Calculated properties

Formula; Space group; Case; Functional; Remark; Result
TaMnNi2; P4/mmm; -; r²SCAN; metallic, and in good metals electrons carry most of the heat; "K/μ 1.97; P-wave velocity VP 5.37 km/s; shear-wave speed cs 2.96 km/s; mean sound speed 3.29 km/s; Debye characteristic temperature 423 K; κ_min 1.2 W/(m·K)"
cubic In2O3; -; F_O-F_i associate; HSE06; -; "spin magnetic moment in the +1 charge state 1 μ_B; spin magnetic moment in the 0 charge state 0 μ_B"
alpha-Sr2Cu(BO3)2; -; 300 K; r²SCAN; -; "phonon thermal conductivity 3.5 W/(m·K); lattice thermal conductivity without isotope scattering 3.6 W/(m·K); κ_lat (grain size 100 nm) 2.6 W/(m·K); phononic thermal diffusivity 1.5 mm²/s; heat capacity at constant volume (Cv) 2.30 MJ/(m³ K); heat-capacity-weighted anharmonic linewidth (% of frequency) 2.3"
Ba2PdCuSb2; P-6m2; -; r2SCAN+rVV10; -; bulk elastic modulus 55 GPa
Pm2O3; P-3m1; 300 K; r²SCAN; -; "lattice contribution to the thermal conductivity parallel to a 5.8 W/(m·K); b-direction phonon thermal conductivity kph 5.8 W/(m·K); phonon thermal conductivity parallel to c 5.5 W/(m·K)"
CaSnTe2; P4/mmm; -; WC; -; me* 0.09 m_0
SrS2; Immm; -; r2SCAN+rVV10 shifted to the HSE06 gap; -; "theoretical absorption onset energy minus bandgap 1.24 eV; direct absorption edge (α = 10 μm⁻¹) 5.19 eV; direct contribution to the absorption coefficient at 589 nm 0.00 per μm; maximum theoretical PV efficiency for a 0.5-micrometer-thick absorber (direct absorption only) 3.1 %"
Ba4ZrV3O12; C2; -; r2SCAN+U; -; "antiferromagnetic-to-paramagnetic transition temperature 44 K; mean-field ordering temperature 83 K; Weiss temperature -48 K; magnon bandwidth W 60 meV; maximum spin-wave velocity 17 km/s; lowest magnon velocity 8.6 km/s"
Mg6PtZn; I4/mmm; -; r²SCAN; -; "imaginary part of the interband dielectric function at 3 eV 5.5; imaginary part of the interband dielectric function at 5 eV 2.4"
Sr4CoO6; R-3c; -; r2SCAN+U; -; me* 3.60 m_0
Pd4CuSn; C2/m; -; r²SCAN; -; "a 4.645 Å; cell parameter along the b axis 8.750 Å; unit-cell edge length c 4.624 Å"
FeCo2Pt; I4/mmm; -; r²SCAN; -; "ρλ along the worst axis 8.95 ×10⁻¹⁶ Ω m²; transport spin polarisation 50 %"
Pt5B2; C2/c; -; r2SCAN, intrinsic part, bands filled at 300 K; -; "r²SCAN intrinsic SHC for a spin current polarized along its flow direction 88 ħ/e S/cm; spin-Hall conductivity (SHC) at the r²SCAN level 450 ħ/e S/cm"
LaCrAl5; P4/mmm; -; r²SCAN; -; "unsigned quadrupole coupling constant (QCC) of Cr 3.13 MHz; highest pure quadrupole resonance frequency of chromium 1.57 MHz"
K6InO4; P63mc; -; r²SCAN; -; "luminous transmittance of a 10 nm thick film 95 %; width of the energy range where the principal components of Re ε differ in sign 0.42 eV; average interband ε₂ between 800 and 2500 nm 5.6"
Ba2CdNpO6; P21/c; -; r²SCAN; -; "minimum neptunium–oxygen bond distance d_min 2.06 Å; minimum cadmium–oxygen bond distance d_min 2.29 Å; minimum barium–oxygen bond distance d_min 2.71 Å"
HgCd2S3; Cc; interstitial Cd, in the growth that favours it most; r2SCAN+rVV10 with HSE06 band edges; further charges may be stable; midgap formation energy 1.03 eV
La8PdAu2; C2/m; -; r²SCAN; -; "mean Bader basin volume V_Bader of La 29.1 Å3; mean Bader basin volume V_Bader of Pd 34.6 Å3; mean Bader basin volume V_Bader of Au 35.9 Å3"
MnSnF6; R-3; -; r2SCAN+U; -; "one-dimensional r.m.s. amplitude of vibration of manganese atoms at 0 K 0.046 Å; one-dimensional r.m.s. amplitude of vibration of tin atoms at 0 K 0.036 Å; one-dimensional r.m.s. amplitude of vibration of fluorine atoms at 0 K 0.069 Å"
Ga2SiTe; I-42d; -; r2SCAN+rVV10 and r2SCAN; -; "Raman shift Δν̃ of the most intense peak 337 cm⁻¹; Raman peak area percent (strongest line) 38; scattering efficiency of the strongest Raman line 2300 ×10⁻⁹ per cm per sr; differential Raman cross section per unit volume summed over all lines 6100 ×10⁻⁹ per cm per sr; orientationally averaged clamped-ion permittivity 12.21"
Ba3Au2; R-3m; -; r2SCAN+rVV10; -; "free-carrier plasma energy without interband screening 1.95 eV; lowest bare plasma energy over all polarisations 1.68 eV; lowest plasmon energy ħω_pl 3.22 eV; above-plasmon transparency window width 0.63 eV; Q_LSP (−ε′/ε″) at 633 nm 1.1; solar absorptance αs (opaque) 36 %"
Y2TiPt4Ge3; P-4m2; -; r²SCAN; -; "local magnetic moment on Y 0.05 μ_B; local magnetic moment on Ti 0.24 μ_B"
ordered Rb0.25K0.5Li0.25Pb; Cmcm; -; r²SCAN; -; "EFG tensor eigenvalue Vzz for Rb -1.10 ×10²¹ V/m²; EFG asymmetry parameter η at the Rb site 0.62; unsigned quadrupole coupling constant (QCC) of Rb 3.57 MHz; highest pure quadrupole resonance frequency of rubidium 1.89 MHz; EFG tensor eigenvalue Vzz for K -0.94 ×10²¹ V/m²; EFG asymmetry parameter η at the K site 0.59"
LaIr2GeP; P4/nmm; -; r²SCAN; metallic, and in good metals electrons carry most of the heat; "K/μ 2.43; P-wave velocity VP 4.84 km/s; shear-wave speed cs 2.50 km/s; mean sound speed 2.79 km/s; Debye characteristic temperature 320 K; κ_min 0.81 W/(m·K)"
YGeS; I4/mmm; -; r²SCAN; -; "mean Bader basin volume V_Bader of Y 14.6 Å3; mean Bader basin volume V_Bader of Ge 23.2 Å3; mean Bader basin volume V_Bader of S 25.1 Å3"
In8Sn2Bi; C2/m; -; r²SCAN; -; electronic density of states at the Fermi level N(EF) 0.47 per eV per atom
NbRe; Cmmm; -; MACE-MPA-0 (machine-learned potential); -; E_form -0.1 eV/atom
amorphous GeO2; -; S on O's site; HSE06; "this method failed its lab check; a learned potential made the glass; often metastable"; standard deviation of the (0/-1) charge transition level above the VBM across sites 0.30 eV
ZnP2N4; R-3; -; r²SCAN; without LO-TO splitting; highest-frequency Γ mode without LO–TO splitting 1202 cm⁻¹
Ag3(SO4)F; P-43m; -; r²SCAN; signs depend on the cell's orientation; r41^ion -0.25 pm/V
La4AsSe3; Pm-3m; -; r2SCAN+rVV10; -; "La 5d PDOS per atom integrated over occupied states 2.1; La 4f PDOS per atom integrated over occupied states 0.2; EF-referenced center of mass of the occupied La 4f partial DOS -2.29 eV; As 4s PDOS per atom integrated over occupied states 1.5; EF-referenced center of mass of the occupied As 4s partial DOS -10.65 eV; As 4p PDOS per atom integrated over occupied states 3.8"
Tb2NiMnO6; P21/c; -; r2SCAN+U; -; "net magnetisation without the 4f contribution 5 μB per formula unit; μ₀M (excl. 4f moments) 0.53 T"